First-principles data

Calculations on Li2GeSiSe4 in Pmn2_1 with DFT-r2SCAN yield a hull distance of 33 meV atom⁻¹, an energy of cohesion of 3.52 eV/atom and a ρ_calc of 3.75 g/cm^3.
Calculations on KInSiSe2S in C2/m with r2SCAN+rVV10 yield a hull distance of 87 meV atom⁻¹, an energy of cohesion of 3.66 eV/atom and a ρ_calc of 3.68 g/cm^3.
Calculations on NaLiCuF4 in Imma with DFT-r2SCAN yield a hull distance of 50 meV atom⁻¹, an energy of cohesion of 3.95 eV/atom and a ρ_calc of 3.59 g/cm^3.
With r2SCAN+U, we obtain for MnGeTeO6 in P312 a hull distance of 0.0 meV atom⁻¹, a ρ_calc of 5.71 g/cm^3 and a ΔE_f with SOC of -1.659 eV/atom.
Calculations on KH2F4 in P-1 with r2SCAN+rVV10 yield a hull distance of 50 meV atom⁻¹, an energy of cohesion of 3.18 eV/atom and a ρ_calc of 2.27 g/cm^3.
Experimentally, GdAlO3 (perovskite, Pnma) has a density of 7.44 g/cm³. With DFT-r2SCAN, we obtain for cubic perovskite gadolinium orthoaluminate a hull distance of 70 meV atom⁻¹, an energy of cohesion of 6.74 eV/atom and a ρ_calc of 7.58 g/cm^3.
Measurements on AuCl2 (phase not stated) find a density of 5.1 g/cm³ (288 to 298 K). With r2SCAN+rVV10, we obtain for gold dichloride (AuCl2) in P-1 a hull distance of 0.0 meV atom⁻¹, an energy of cohesion of 2.57 eV/atom, a ρ_calc of 6.00 g/cm^3 and a ΔE_f with SOC of -0.421 eV/atom.
Calculations on Ca2(BO3)Cl in P2_1/c with DFT-r2SCAN yield a hull distance of 0.0 meV atom⁻¹, an energy of cohesion of 5.97 eV/atom and a ρ_calc of 2.78 g/cm^3.
With r2SCAN+rVV10, we obtain for RbGdBeS3 in Cmcm a hull distance of 58 meV atom⁻¹, an energy of cohesion of 4.82 eV/atom and a ρ_calc of 3.91 g/cm^3.
Calculations on KNa2NpO4 in Fmmm with r2SCAN+U yield a hull distance of 18 meV atom⁻¹ and a ρ_calc of 5.60 g/cm^3.
Calculations on Ba8PtIn2 in C2/m with DFT-r2SCAN yield a hull distance of 62 meV atom⁻¹, an energy of cohesion of 2.84 eV/atom, a ρ_calc of 4.45 g/cm^3 and a ΔE_f with SOC of -0.391 eV/atom.
With r2SCAN+rVV10, we obtain for C13H11BrO5 in P-1 a hull distance of 271 meV atom⁻¹, an energy of cohesion of 5.02 eV/atom and a ρ_calc of 1.83 g/cm^3.
With DFT-r2SCAN, we obtain for SrScPuO6 in P-31c a hull distance of 55 meV atom⁻¹, an energy of cohesion of 5.93 eV/atom, a ρ_calc of 5.73 g/cm^3 and a ΔE_f with SOC of -3.105 eV/atom.
Calculations on Ca2MnH6 in Fm-3m with DFT-r2SCAN yield a hull distance of 0.0 meV atom⁻¹, an energy of cohesion of 2.90 eV/atom and a ρ_calc of 2.65 g/cm^3.
Calculations on C16H15Cl2NO2S in P-1 with r2SCAN+rVV10 yield a hull distance of 267 meV atom⁻¹, an energy of cohesion of 4.84 eV/atom and a ρ_calc of 1.54 g/cm^3.
Calculations on Na2RuO3 in C2/c with DFT-r2SCAN yield a hull distance of 0.0 meV atom⁻¹, an energy of cohesion of 4.36 eV/atom and a ρ_calc of 4.86 g/cm^3.
With DFT-r2SCAN, we obtain for SnGe4O9 in C2 a hull distance of 73 meV atom⁻¹, an energy of cohesion of 4.86 eV/atom, a ρ_calc of 5.13 g/cm^3 and a ΔE_f with SOC of -1.688 eV/atom.
With r2SCAN+U, we obtain for Sr2CrUO6 in P2_1/c a hull distance of 0.0 meV atom⁻¹ and a ρ_calc of 6.89 g/cm^3.
Calculations on FeSb(PO4)2 in P2_1/m with r2SCAN+U+rVV10 yield a hull distance of 44 meV atom⁻¹, a ρ_calc of 4.08 g/cm^3 and a ΔE_f with SOC of -2.095 eV/atom.
Calculations on Rb2AsF6 in Fm-3m with DFT-r2SCAN yield a hull distance of 102 meV atom⁻¹, an energy of cohesion of 3.66 eV/atom and a ρ_calc of 3.76 g/cm^3.
With DFT-r2SCAN, we obtain for La2Cu2O5 in C2/m a hull distance of 26 meV atom⁻¹, an energy of cohesion of 5.70 eV/atom and a ρ_calc of 6.37 g/cm^3.
Calculations on Li5Ni5Co2O12 in C2 with r2SCAN+U yield a hull distance of 42 meV atom⁻¹ and a ρ_calc of 5.27 g/cm^3.
With DFT-r2SCAN, we obtain for CaPd(PO4)2 in P-3 a hull distance of 61 meV atom⁻¹, an energy of cohesion of 5.07 eV/atom and a ρ_calc of 4.07 g/cm^3.
With DFT-r2SCAN, we obtain for SrPt2P3 in P21/c a hull distance of 38 meV atom⁻¹, an energy of cohesion of 4.88 eV/atom, a ρ_calc of 7.25 g/cm^3 and a ΔE_f with SOC of -0.972 eV/atom.
Experiment gives Al2Se3 (defect wurtzite, P63mc) a density of 3.91 g/cm³. Experiment gives Al2Se3 (phase not stated) a cohesive energy of 3.93 eV per atom (heats of formation). With r2SCAN+rVV10, we obtain for aluminium selenide (Al2Se3) in I4_1md a hull distance of 25 meV atom⁻¹, an energy of cohesion of 4.09 eV/atom and a ρ_calc of 3.55 g/cm^3.
Calculations on V2O3F3 in P1 with r2SCAN+U yield a hull distance of 23 meV atom⁻¹ and a ρ_calc of 3.44 g/cm^3.
With DFT-r2SCAN, we obtain for ScAm2TaO6 in P2_1/c a hull distance of 0.0 meV atom⁻¹, an energy of cohesion of 6.70 eV/atom, a ρ_calc of 10.28 g/cm^3 and a ΔE_f with SOC of -3.317 eV/atom.
With DFT-r2SCAN, we obtain for HPTeO5 in P-1 a hull distance of 107 meV atom⁻¹, an energy of cohesion of 4.29 eV/atom, a ρ_calc of 3.88 g/cm^3 and a ΔE_f with SOC of -1.506 eV/atom.
With DFT-r2SCAN, we obtain for YIn(AsO4)2 in I-4m2 a hull distance of 27 meV atom⁻¹, an energy of cohesion of 5.00 eV/atom and a ρ_calc of 5.28 g/cm^3.
With DFT-r2SCAN, we obtain for CrTi3(PO4)6 in R3 a hull distance of 63 meV atom⁻¹, an energy of cohesion of 5.63 eV/atom and a ρ_calc of 2.87 g/cm^3.
With DFT-r2SCAN, we obtain for NdCoH6 in R-3m (remark: 4f levels left out) a hull distance of 0.0 meV atom⁻¹ and a ρ_calc of 5.43 g/cm^3.
With r2SCAN+U, we obtain for Co3O2F4 in C2/m a hull distance of 97 meV atom⁻¹ and a ρ_calc of 4.84 g/cm^3.